1. Hf$_2$Zr$_2$S$_5$O in Cm, no. 8: PBEsol (remark: doubtful: the cell and its end members may not have kept one structure) energy of mixing from HfZrS3 and HfZrO3 in the C2/m structure 26.47 meV/atom